Computed values

tetragonal Sr$_{2}$SbBr (I4$_{1}$/amd) was studied in r²SCAN, where its cell volume (16 atoms) equals 585.1 Å³.
rhombohedral SnGe$_{4}$Se$_{2}$Te$_{3}$ (R3m) was studied in MACE-MPA-0 (machine-learned potential), where its cell volume (hexagonal axes, 30 atoms) equals 812.8 Å³.